crystal & symmetry & functional & result \\
\hline
Ga5AlSb6 & C222 & PBEsol & volume of the unit cell 687.1 Å³; number of formula units Z 2; volume per atom 28.63 Å³ \\
Cr2O3 & Pbcn & r²SCAN+U & volume of the unit cell 188.4 Å³; number of atoms in the cell 20 \\